Computed values

1. C12N2Br2F8 (P21/c): r2SCAN+rVV10 unit cell volume (Z = 2) 623.5 Å³
2. Ag16In16TeSe16S15 (P2): HSEsol unit cell volume 1643 Å³, number of formula units Z 1
3. TaVC (P3m1): vdW-DF-C09 unit cell volume (Z = 1) 36.74 Å³, volume per atom 12.25 Å³
4. LiSrAgC4 (P1): r2SCAN unit cell volume 113.6 Å³, number of formula units Z 1
5. Mo3S3Br (R-3): r2SCAN unit cell volume (hexagonal axes, Z = 6) 835.4 Å³
6. SnReSe2Te2 (Pm): rev-vdW-DF2 unit cell volume (Z = 1) 153.3 Å³
7. Pb2Mg4SSe5 (P3m1): PBEsol unit cell volume 345.6 Å³, number of formula units Z 1, volume per atom 28.80 Å³
8. InGa2Te3 (C2/m): r2SCAN+rVV10 unit cell volume 772.1 Å³, number of atoms in the cell 24
9. Ga2NAs (F-43m): PET-MAD-S 1.6 (machine-learned potential) unit cell volume (Z = 16) 1089 Å³, volume per atom 17.01 Å³
10. Sc2Au6In (C2/m): MACE-MPA-0 (machine-learned potential) unit cell volume (18 atoms) 343.3 Å³, volume per atom 19.07 Å³
11. Cd3Hg3Se5Te (P3m1): N12 unit cell volume 359.8 Å³, number of formula units Z 1
12. PtAg2Cu3 (P4mm): PET-OMat-S (machine-learned potential) unit cell volume 86.32 Å³, number of formula units Z 1
13. chalcopyrite silver indium selenide (I-42d): PBEsol unit cell volume 437.0 Å³, number of formula units Z 4, volume per atom 27.31 Å³
14. Cs2KRbTe6 (Cm): PBEsol unit cell volume 806.3 Å³, number of formula units Z 2
15. NbW2ZrSi4 (Pm): PET-OMat-S (machine-learned potential) unit cell volume 246.9 Å³, number of formula units Z 2
16. Mg2HfZr4TiN8 (C2/m): r2SCAN unit cell volume (32 atoms) 361.0 Å³
17. MnBi2SnO6 (Cm): PBE unit cell volume (20 atoms) 307.9 Å³, volume per atom 15.39 Å³
18. MoBr2Cl3 (P-1): r2SCAN+U+rVV10 unit cell volume (12 atoms) 320.2 Å³, volume per atom 26.68 Å³
19. PbInSe2 (R-3m): r2SCAN unit cell volume (hexagonal axes) 325.4 Å³, number of formula units Z 3
20. FeInAlF6 (C2): r2SCAN+U unit cell volume (Z = 2) 283.5 Å³
21. cubic antiperovskite lithium oxychloride: r2SCAN+rVV10 unit cell volume (5 atoms) 56.40 Å³
22. C4H3N3O4 (P21/c): r2SCAN+rVV10 unit cell volume 539.8 Å³, number of formula units Z 4, volume per atom 9.640 Å³
23. Sc4C2SbAs (P-6m2): PBEsol unit cell volume 133.3 Å³, number of atoms in the cell 8, volume per atom 16.66 Å³
24. zinc-blende cadmium selenide: r2SCAN unit cell volume 231.3 Å³, number of formula units Z 4
25. BeMn3Se4 (Cm): SevenNet-0+D3(BJ) (machine-learned potential) (remark: doubtful) unit cell volume (Z = 2) 357.3 Å³, volume per atom 22.33 Å³
26. Fe4IrPd3 (P4/mmm): r2SCAN unit cell volume 109.7 Å³, number of formula units Z 1, volume per atom 13.71 Å³
27. aluminum hydride (AlH3) (Fd-3m): r2SCAN unit cell volume (Z = 16) 729.6 Å³
28. NaCu2PSe4 (I-42m): r2SCAN unit cell volume (Z = 2) 357.8 Å³
29. Nb2MoWS10 (P-4m2): PET-OMAD-S (machine-learned potential) unit cell volume 341.1 Å³, number of formula units Z 1
30. Cd3Hg2SeTe4 (I-4m2): PBEsol unit cell volume 662.9 Å³, number of formula units Z 2, volume per atom 33.15 Å³
31. cubic perovskite cesium germanium bromide: PET-OMat-S (machine-learned potential) unit cell volume 177.3 Å³, number of formula units Z 1
32. B20 iron germanide (P2_13): r2SCAN0 unit cell volume 112.6 Å³, number of atoms in the cell 8, volume per atom 14.07 Å³